1:2 ordered perovskite Sr3NiTa2O9 / r2SCAN+U / ΔEf: -3.14 eV/atom
HfZr3C2As2 (P3m1, #156) / OFR2 (remark: doubtful: it includes the strain energy of another functional's geometry) / ΔEf: -1.14 eV/atom
La2C2N4O (C2/c, #15) / MACE-MPA-0 (machine-learned potential) / ΔEf: -1.39 eV/atom
Ba3In2O5Cl2 (I4/mmm) / r2SCAN meta-GGA / ΔEf: -2.52 eV/atom